Computed values

When indium aluminum oxide (InAl3O6) in R3, rhombohedral is calculated with GGA-PBEsol, the unit cell volume (hexagonal axes) is 284.4 Å³, the number of atoms in the cell is 30 and the volume per atom is 9.479 Å³.
We ran DFT-LDA on gallium aluminum antimonide (GaAl2Sb3) in P3m1, trigonal and found that its unit cell volume is 169.1 Å³ and its number of atoms in the cell is 6.
We ran GGA-PBEsol on lanthanum yttrium bismuth telluride (La2YBiTe2) in Imm2, orthorhombic and found that its unit cell volume (Z = 2) is 383.7 Å³ and its volume per atom is 31.98 Å³.
We ran r2SCAN+rVV10 on Bi2MnSe4 in R-3m and found that its unit cell volume (hexagonal axes, 21 atoms) is 555.2 Å³.
When cubic MoSrO3 is calculated with GGA-PBE, the unit cell volume is 63.87 Å³, the number of formula units Z is 1 and the volume per atom is 12.77 Å³.
When SrMg3In in Pnma is calculated with r2SCAN meta-GGA, the unit cell volume (Z = 4) is 573.6 Å³ and the volume per atom is 28.68 Å³.
We ran PET-OMat-S (machine-learned potential) on GeC3 in P-4m2 and found that its unit cell volume (Z = 1) is 34.91 Å³.
When scandium indium aluminum nitride (ScInAlN3) in Imm2, orthorhombic is calculated with GGA-PBE, the unit cell volume is 133.2 Å³ and the number of formula units Z is 2.
When LiTcO4 in P-1 is calculated with r2SCAN meta-GGA, the unit cell volume (36 atoms) is 509.8 Å³ and the volume per atom is 14.16 Å³.
When B3 BeTe is calculated with r2SCAN meta-GGA, the unit cell volume is 181.6 Å³ and the number of atoms in the cell is 8.
We ran GGA-PBEsol on WCa2SeO8 in P2/c, monoclinic and found that its unit cell volume (Z = 2) is 302.8 Å³.
When RhSCl in P3m1, trigonal is calculated with r2SCAN+rVV10, the unit cell volume (Z = 1) is 57.42 Å³ and the volume per atom is 19.14 Å³.
We ran PET-MAD-S 1.6 (machine-learned potential) on TaAlRu3 in Cmcm and found that its unit cell volume is 288.2 Å³, its number of formula units Z is 4 and its volume per atom is 14.41 Å³.
We ran r2SCAN+rVV10 on Cs2Sb3As3Te in P21/c, monoclinic and found that its unit cell volume (Z = 4) is 1433 Å³.
When thallium barium vanadium oxide (Tl3BaV5O15) in P-1, triclinic is calculated with r2SCAN+rVV10, the unit cell volume is 788.6 Å³ and the number of atoms in the cell is 48.
We ran PET-OMat-S (machine-learned potential) on Ge2Bi2Te5 in Cm, monoclinic and found that its unit cell volume (Z = 2) is 615.2 Å³ and its volume per atom is 34.18 Å³.
We ran HSE06 hybrid DFT on RbCsAg2Te2 in P-3m1 and found that its unit cell volume is 220.1 Å³ and its number of formula units Z is 1.
When titanium hafnium carbide (TiHfC2) in I41/amd, tetragonal is calculated with r2SCAN meta-GGA, the unit cell volume is 182.0 Å³ and the number of atoms in the cell is 16.
We ran GGA-PBEsol on ε-FeSi in P213 and found that its unit cell volume is 85.32 Å³ and its number of formula units Z is 4.
We ran r2SCAN meta-GGA on titanium silicide (TiSi3) in Cmcm, orthorhombic and found that its unit cell volume (Z = 4) is 256.5 Å³ and its volume per atom is 16.03 Å³.
When the Ni-Ag-In compound NiAgIn in P3m1, trigonal is calculated with CHGNet 0.3.0 (machine-learned potential), the unit cell volume is 100.0 Å³ and the number of atoms in the cell is 6.
When the Fe-Pt-Ni compound Fe3Pt2Ni5 in C2/m, monoclinic is calculated with EAM (force field), the unit cell volume is 230.3 Å³ and the number of formula units Z is 2.
When AgSn4 in Ccce is calculated with MACE-MPA-0 (machine-learned potential), the unit cell volume (Z = 4) is 528.6 Å³.
We ran r2SCAN+rVV10 on zinc beryllium selenide (ZnBe2Se3) in Cmc21, orthorhombic and found that its unit cell volume (Z = 4) is 448.6 Å³.
We ran r2SCAN meta-GGA on the Hf-Hg-Ga compound HfHgGa2 in C2/m, monoclinic and found that its unit cell volume (8 atoms) is 144.8 Å³.
When CrLiGeS4 in Imma, orthorhombic is calculated with r2SCAN meta-GGA, the unit cell volume is 499.0 Å³, the number of formula units Z is 4 and the volume per atom is 17.82 Å³.
We ran r2SCAN+rVV10 on ellisite (Tl3AsS3) and found that its unit cell volume (hexagonal axes, Z = 3) is 565.5 Å³.
When beta-GaS in P63/mmc, hexagonal is calculated with MACE-MPA-0+D3(BJ) (machine-learned potential), the unit cell volume is 176.7 Å³, the number of formula units Z is 4 and the volume per atom is 22.09 Å³.
When niobium phosphide (NbP) in I41md, tetragonal is calculated with GGA-PBE, the unit cell volume is 128.3 Å³ and the number of formula units Z is 4.
When GeNiSi in F-43m, cubic is calculated with GGA-PBE, the unit cell volume is 176.4 Å³, the number of atoms in the cell is 12 and the volume per atom is 14.70 Å³.
We ran GGA-PBEsol on the Ba-Co-Ga compound Ba2CoGa in R3m, rhombohedral and found that its unit cell volume (hexagonal axes, 12 atoms) is 397.7 Å³.
When the Ir-Ga-Al compound Ir3Ga2Al in P4/mmm, tetragonal is calculated with r2SCAN-L, the unit cell volume (Z = 1) is 83.64 Å³ and the volume per atom is 13.94 Å³.